crystal & symmetry & system & method & result \\
\hline
RbBC & P63/mmc, no. 194 & - & DFT (PBEsol) & lowest Γ-point phonon frequency excluding acoustic modes (imaginary reported as negative) 65.74 cm-1; R at 589 nm 25.56 %; n(589 nm) 2.190; k at 589 nm 1.262; n(193 nm) 1.986; k at 193 nm 0.834 \\
Ba2CrSbO6 & Fm-3m, no. 225 & +1.5% biaxial strain in the (111) plane & N12 & lowest Γ-point phonon frequency excluding acoustic modes (imaginary reported as negative) 73.22 cm-1 \\
gamma-trigermanium tetranitride & - & +1% uniaxial strain along [001] & hybrid DFT (HSE06) & lowest Γ-point phonon frequency excluding acoustic modes (imaginary reported as negative) 153.7 cm-1 \\
AgInGa4S4Se4 & P-42m & +0.75% shear strain between [110] and [001] & PET-OMAD-S (machine-learned potential) & lowest Γ-point phonon frequency excluding acoustic modes (imaginary reported as negative) 21.54 cm-1 \\
SnGeS4 & I-4, no. 82 & +4.5% biaxial strain in the (100) plane, other dimensions held & hybrid DFT (HSE06) & lowest Γ-point phonon frequency excluding acoustic modes (imaginary reported as negative) 74.44 cm-1 \\
Pb4MgS5 & R-3m, no. 166 & - & HISS & lowest Γ-point phonon frequency excluding acoustic modes (imaginary reported as negative) 31.24 cm-1 \\
LuNi4Al & F-43m, no. 216 & - & DFT (PBEsol) & lowest Γ-point phonon frequency excluding acoustic modes (imaginary reported as negative) 98.58 cm-1; electron-phonon coupling strength λ 0.332; electron MFP at room temperature 4.115 nm \\
In2PSb & I-42d & - & DFT (PBEsol) & lowest Γ-point phonon frequency excluding acoustic modes (imaginary reported as negative) 45.49 cm-1; average lattice thermal conductivity at room temperature 11.75 W/m·K; κ_L perpendicular to c at room temperature 11.89 W/m·K; lattice contribution to the c-axis thermal conductivity at room temperature 11.47 W/m·K; average κ_L at room temperature (isotopically pure) 11.79 W/m·K \\